Crystal	Symmetry	Theory	Remark	Result
Cd₂SO₄	No. 13	MACE-MPA-0+D3(BJ) (machine-learned potential)	doubtful	cell volume V (Z = 2) 236.4 Å³; volume per atom 16.89 Å³
RhPtMg₄	No. 65	PET-OMat-S (machine-learned potential)	-	cell volume (12 atoms) 210.6 Å³
GeSiO₄	No. 65	PBEsol	-	volume of the conventional unit cell 103.0 Å³; number of formula units Z 2
KRbSb₂S₄	No. 5	r2SCAN+rVV10	-	unit cell volume 483.2 Å³; number of atoms in the cell 16
CaRb₂H₄	No. 139	r2SCAN	-	unit cell volume (Z = 2) 296.8 Å³; volume per atom 21.20 Å³
Ti12CoGa3	Pmm2	r2SCAN	-	unit cell volume 255.4 Å³; number of formula units Z 1
V₄Ag₁₁KO₁₆	No. 61	revPBE	-	unit cell volume (128 atoms) 2079 Å³
V₂TiO₄	No. 227	HSE06	-	unit-cell volume 612.6 Å³; number of atoms in the cell 56; volume per atom 10.94 Å³
Sn₂GeSi	No. 156	PET-OMAD-S (machine-learned potential)	-	unit cell volume (4 atoms) 110.2 Å³; volume per atom 27.55 Å³
ZnTaNb₆	No. 139	HSE06	-	unit cell volume 281.6 Å³; number of atoms in the cell 16; volume per atom 17.60 Å³
Cs2CeAcS4	P2/m	r2SCAN+rVV10	-	volume of the conventional unit cell (Z = 1) 264.5 Å³
Al₂InGaN₄	No. 123	PET-OMat-S+D3(BJ) (machine-learned potential)	-	cell volume (8 atoms) 78.94 Å³
MnBr₂	No. 164	MACE-MPA-0 (a learned potential that was trained on PBE), at its own relaxed structure and not DFT's	-	cell volume V 89.34 Å³; number of atoms in the cell 3
ZnMg₄SSe₄	No. 1	PBEsol	-	cell volume 246.2 Å³; number of formula units Z 1; volume per atom 24.62 Å³
Rb₂FrBr₃	No. 164	PBEsol	-	volume of the unit cell (6 atoms) 258.0 Å³
Nb₅Cr₃Se₂₀	No. 6	r2SCAN+rVV10	-	unit cell volume (Z = 1) 616.0 Å³
SnAg₂Ca	No. 225	r2SCAN+rVV10	-	cell volume V 337.3 Å³; number of atoms in the cell 16
Cd4HgSeTe4	I-4	PBEsol	-	unit cell volume 660.0 Å³; number of formula units Z 2
YMg₄Ca	No. 187	PBEsol	-	cell volume V 316.0 Å³; number of atoms in the cell 12
C₁₂H₁₆Cd₅Cl₂N₂₈O₂	No. 2	r2SCAN+rVV10	-	unit cell volume (65 atoms) 774.8 Å³
Zr2CoRuSi2	C2/m	HISS	-	volume of the unit cell (Z = 2) 181.0 Å³; volume per atom 15.08 Å³
ZnCuPd₂	No. 123	r2SCAN	-	cell volume 54.04 Å³; number of atoms in the cell 4
Na2O	P63mc	r2SCAN	-	cell volume V 166.0 Å³; number of formula units Z 4
GaYCu₂Se₄	No. 121	PBEsol	-	unit cell volume 375.1 Å³; number of atoms in the cell 16